r2SCAN predicts that tetragonal HfCuSiP in P4/nmm, tetragonal has an absorption of a small sphere in water (400 to 700 nm) of 12 μm²/μm³ and an absorption of a small sphere in water (700 to 1350 nm) of 5.1 μm²/μm³.
r2SCAN predicts that orthorhombic TmNiGe3 in Cmmm, orthorhombic has an absorption of a small sphere in water (400 to 700 nm) of 14 μm²/μm³ and an absorption of a small sphere in water (700 to 1350 nm) of 4.2 μm²/μm³.
r2SCAN predicts that ScRuGa5 in P4/mmm has an absorption of a small sphere in water (400 to 700 nm) of 14 μm²/μm³ and an absorption of a small sphere in water (700 to 1350 nm) of 5.9 μm²/μm³.
r2SCAN predicts that tetragonal Sr2MgPd3Al4 in P-4m2, tetragonal has an absorption of a small sphere in water (400 to 700 nm) of 39 μm²/μm³ and an absorption of a small sphere in water (700 to 1350 nm) of 3.3 μm²/μm³.
r²SCAN+rVV10 predicts that rhombohedral Ca2IrZn in R3m, rhombohedral has an absorption of a small sphere in water (400 to 700 nm) of 25 μm²/μm³ and an absorption of a small sphere in water (700 to 1350 nm) of 9.9 μm²/μm³.
r2SCAN predicts that Mg2GaAs in R-3m has an absorption of a small sphere in water (400 to 700 nm) of 10 μm²/μm³ and an absorption of a small sphere in water (700 to 1350 nm) of 6.1 μm²/μm³.
r2SCAN predicts that Sr3Ni2Ge4 in C2/m has an absorption of a small sphere in water (400 to 700 nm) of 19 μm²/μm³ and an absorption of a small sphere in water (700 to 1350 nm) of 6.4 μm²/μm³.
r2SCAN predicts that monoclinic HfCu2Au8 in C2/m, monoclinic has an absorption of a small sphere in water (400 to 700 nm) of 16 μm²/μm³ and an absorption of a small sphere in water (700 to 1350 nm) of 3.7 μm²/μm³.
r2SCAN predicts that Y3Zr2Zn3 in Immm has an absorption of a small sphere in water (400 to 700 nm) of 15 μm²/μm³ and an absorption of a small sphere in water (700 to 1350 nm) of 6.2 μm²/μm³.
r2SCAN predicts that orthorhombic Nb14MoRu in Cmmm, orthorhombic has an absorption of a small sphere in water (400 to 700 nm) of 12 μm²/μm³ and an absorption of a small sphere in water (700 to 1350 nm) of 3.8 μm²/μm³.
r2SCAN gives CaAuGe in Imm2 an absorption of a small sphere in water (400 to 700 nm) of 11 μm²/μm³ and an absorption of a small sphere in water (700 to 1350 nm) of 5.6 μm²/μm³.
r2SCAN gives Zr6C5 in C2/m an absorption of a small sphere in water (400 to 700 nm) of 14 μm²/μm³ and an absorption of a small sphere in water (700 to 1350 nm) of 7.1 μm²/μm³.
r2SCAN predicts that orthorhombic Ti3NbRu4 in Pmmm, orthorhombic has an absorption of a small sphere in water (400 to 700 nm) of 6.4 μm²/μm³ and an absorption of a small sphere in water (700 to 1350 nm) of 3.7 μm²/μm³.
r2SCAN predicts that MgPd2PtB in P4/mmm has an absorption of a small sphere in water (400 to 700 nm) of 19 μm²/μm³ and an absorption of a small sphere in water (700 to 1350 nm) of 5.7 μm²/μm³.
r2SCAN predicts that monoclinic Y3RhCu3 in C2/m, monoclinic has an absorption of a small sphere in water (400 to 700 nm) of 20 μm²/μm³ and an absorption of a small sphere in water (700 to 1350 nm) of 6.0 μm²/μm³.
r2SCAN predicts that BaAuSn in Imm2 has an absorption of a small sphere in water (400 to 700 nm) of 15 μm²/μm³ and an absorption of a small sphere in water (700 to 1350 nm) of 4.4 μm²/μm³.